First-principles data

## hexagonal GaNiHf in P-62m
DFT (r2SCAN) results
calculated VBM–CBM gap: 0.00 eV

## monoclinic CoTm2Ge2 in C2/m
DFT (r2SCAN) results
occupation n_5d per Tm atom: 2.1
Tm 5d-band center vs. EF (occupied states): -2.61 eV
occupation n_3d per Co atom: 7.9
Co 3d-band center vs. EF (occupied states): -1.59 eV
occupation n_4s per Ge atom: 1.3
Ge 4s-band center vs. EF (occupied states): -9.01 eV

## YNbP2 in R-3m
PET-MAD-S 1.6 (machine-learned potential) results
C44: 93.31 GPa
VRH Poisson's ratio: 0.287
vL (polycrystal): 6.140 km s⁻¹
polycrystalline shear wave velocity: 3.354 km s⁻¹
Debye temperature from elastic constants: 417.2 K

## tetragonal AlBiTeCl4 in I-4
r²SCAN+rVV10 results
hole eff. mass (ab plane): 8.6 m_e
hole effective mass along c: 12 m_e